First-principles data

We ran PET-OMAD-S (machine-learned potential) on Zr6In2N (Fm-3m, cubic) (remark: without LO-TO splitting) and found that its highest zone-center phonon is 518 cm-1.
We ran PBEsol on MgLaY (I4mm) (+2.25% shear strain between [110] and [001]) (remark: without LO-TO splitting) and found that its highest zone-center phonon is 223 cm-1.
We ran r2SCAN on SrIrGe2 (R-3m, rhombohedral) (+0.75% (0001) biaxial strain) (remark: without LO-TO splitting) and found that its highest zone-center phonon is 194 cm-1.
When Cu3AsS4 (P-43m, cubic) is calculated with PET-MAD-S 1.6 (machine-learned potential) (remark: without LO-TO splitting), the highest zone-center phonon is 321 cm-1.